Calculated properties

r2SCAN+U predicts that cubic VSc$_{3}$O$_{6}$ (Ia-3, #206) has a lowest optical phonon frequency of -216 cm-1.